[AMSET without the carriers' screening of phonons (r2SCAN's bands fitted to HSE06's, with spin-orbit coupling)] Cu2BeSiTe4 (space group I-42m, tetragonal): thermoelectric power from AMSET for 10¹⁹ electrons/cm³ at 900 K = -337 μV K⁻¹, intrinsic electron–polar-phonon scattering rate at 900 K = 34.3 per ps